Simulation summary

Zr₃HfSi₂ (Fmm2) by r²SCAN → hull distance 3 meV atom⁻¹, crystal binding energy relative to isolated atoms 6.28 eV/atom, density of states at the Fermi level 0.44 per eV per atom, band value of the electronic specific heat coefficient 6.24 mJ/(mol K²), volumetric mass density 7.33 g/cm3, energy of formation including the spin-orbit interaction -0.815 eV/atom
In₂HfSc₉ (P4/mmm) by r²SCAN → hull distance 52 meV atom⁻¹, crystal binding energy relative to isolated atoms 4.15 eV/atom, density of states at the Fermi level 0.74 per eV per atom, band value of the electronic specific heat coefficient 20.9 mJ/(mol K²), volumetric mass density 4.79 g/cm3, energy of formation including the spin-orbit interaction -0.205 eV/atom
AgV (Pmma) by PBEsol+DMFT → electronic heat capacity coefficient 7.272 mJ/(mol K²)
Mo₄UNa₄O₁₆ (I4₁/a) by r2SCAN+U → lattice vibrational entropy at 50 K 50 J/(mol K), lattice vibrational entropy at 100 K 168 J/(mol K), lattice vibrational entropy at 200 K 395 J/(mol K), lattice vibrational entropy at 298 K 570 J/(mol K), lattice vibrational entropy at 600 K 943 J/(mol K), lattice vibrational entropy at 1000 K 1242 J/(mol K)